Calculated properties

Compound; Symmetry; Theory; Absorptive part of the interband relative permittivity at 0.5 eV; Absorptive part of the interband relative permittivity at 0.75 eV; Absorptive part of the interband relative permittivity at 1 eV; Absorptive part of the interband relative permittivity at 1.25 eV; Absorptive part of the interband relative permittivity at 1.5 eV; Absorptive part of the interband relative permittivity at 2 eV
Mg3PdGa; Pm; r2SCAN meta-GGA; 102; 56; 46; 42; 35; 25
Y4AsTe2S; P2/m; r²SCAN+rVV10; 51; 21; 8.1; 4.7; 8.7; 7.1